Simulation summary

CuGaAl6 (P4/mmm) by DFT-r2SCAN => reflectance dip wavelength 700 nm, dip reflectance 80 %
MgHfPd2Ga2 (P-3m1) by DFT-r2SCAN => reflectance dip wavelength 530 nm, dip reflectance 42 %
AuSc2N (Cmcm) by DFT-r2SCAN => reflectance dip wavelength 620 nm, dip reflectance 37 %
W3Al4 (I4/mmm) by DFT-r2SCAN => reflectance dip wavelength 530 nm, dip reflectance 38 %
Sr2Mg4GaSn3 (P-4m2) by DFT-r2SCAN => reflectance dip wavelength 650 nm, dip reflectance 39 %
RhCo4Sc5 (P4/mmm) by DFT-r2SCAN => reflectance dip wavelength 390 nm, dip reflectance 44 %
AlInTi4N2 (P-6m2) by DFT-r2SCAN => reflectance dip wavelength 740 nm, dip reflectance 49 %
Ta2SeS2 (P2_1/m) by DFT-r2SCAN => reflectance dip wavelength 660 nm, dip reflectance 30 %
PaRhTlS3 (Cmcm) by DFT-r2SCAN => reflectance dip wavelength 480 nm, dip reflectance 29 %
ZnAu4Mg2Ba (R-3m) by DFT-r2SCAN => reflectance dip wavelength 580 nm, dip reflectance 63 %
C14 Laves phase Fe2Nb by DFT-r2SCAN => reflectance dip wavelength 390 nm, dip reflectance 51 %
LaYMgZn (P4mm) by DFT-r2SCAN => reflectance dip wavelength 480 nm, dip reflectance 55 %